crystal, space group, theory, shear modulus (Hill average) [GPa], Young's modulus (Hill average) [GPa], elastic constant C11 [GPa], elastic constant C12 [GPa], elastic constant C13 [GPa]
rhombohedral SnGeSc2S5, #160, r²SCAN+rVV10, 17.07, 42.77, 97.64, 28.15, 13.96